First-principles data

GFN1-xTB (tight binding) run on B2NP (No. 122) finished: cell volume V (Z = 4) = 138.9 Å³, volume per atom = 8.678 Å³